Calculated properties

## Lu-Pt-In compound LuPt2In (Fm-3m, no. 225), compare: structure
RPBE against the same structure results
relative energy ΔE_RPBE with respect to the trial's reported lower-energy structure: 29 meV/atom

## spinel manganese(IV) oxide, compare: structure
RPBE against the same structure results
relative energy ΔE_RPBE with respect to the trial's reported lower-energy structure: 6 meV/atom

## cobaltosic oxide (Co3O4) (Cmmm, no. 65), compare: structure
RPBE against the same structure results
relative energy ΔE_RPBE with respect to the trial's reported lower-energy structure: 43 meV/atom